In$_{4}$GaN$_{4}$Sb [R3m, rhombohedral] by HSE06 -> volume of the conventional unit cell (hexagonal axes) 536.0 Å³, number of atoms in the cell 30
Cd$_{2}$MnS$_{3}$ [P6$_{3}$mc, hexagonal] by HSE06 (remark: not the ground state) -> volume of the conventional unit cell 294.7 Å³, number of atoms in the cell 12
Ti$_{2}$FeRuCo$_{2}$Al$_{2}$ [P-4m2, tetragonal] by MS-B86bl -> volume of the conventional unit cell (Z = 1) 100.6 Å³
Cd$_{3}$SSe$_{2}$ [P-3m1, trigonal] by PBE -> volume of the conventional unit cell 136.2 Å³, number of atoms in the cell 6, volume per atom 22.69 Å³
YAlO$_{3}$ [Pbcm, orthorhombic] by r²SCAN -> volume of the conventional unit cell (Z = 8) 405.6 Å³, volume per atom 10.14 Å³
Ba$_{3}$Sn$_{2}$S$_{3}$ [I4/mmm, tetragonal] by r2SCAN+rVV10 -> volume of the conventional unit cell (16 atoms) 509.9 Å³, volume per atom 31.87 Å³
NdBiOS$_{2}$ [P4/nmm, tetragonal] by HSE06+D3 -> volume of the conventional unit cell 214.0 Å³, number of atoms in the cell 10
HfNbMn$_{2}$ [P4/mmm, tetragonal] by PET-OMat-S (machine-learned potential) -> volume of the conventional unit cell (Z = 1) 60.31 Å³